Task: estimate the r²SCAN+rVV10 result for the (100) surface of Ag2CuTaTe4 [P-42m] (ending in half a plane of Ag over 2 Te, from the bulk band edges).
Answer: CBM depth below vacuum 3.0 eV